First-principles data

With PET-OMAD-S (machine-learned potential), we obtain for AgCuScAlS$_4$ (space group I$\bar{4}$, tetragonal) a conventional cell volume (Z = 2) of 325.7 Å³ and a volume per atom of 20.36 Å³.
With r2SCAN+rVV10, we obtain for h-BN (space group P63/mmc) a conventional cell volume (Z = 2) of 35.34 Å³.
Calculations on the Pt-Au compound PtAu$_8$ (space group I4/mmm, tetragonal) with optPBE-vdW yield a conventional cell volume of 323.3 Å³ and a number of formula units Z of 2.
With GGA-PBE, we obtain for VO2 (space group Fm-3m) a conventional cell volume (Z = 4) of 108.1 Å³ and a volume per atom of 9.008 Å³.